| Compound | Symmetry | Case | Method | Calculated bandgap [eV] | measured |
|---|---|---|---|---|---|
| cubic AsB | F-43m | ε$_{biax}$ = -2.4% in the (111) plane | HSE06 | 1.77 | unstrained AsB (zincblende, F-43m): band gap 1.82 eV |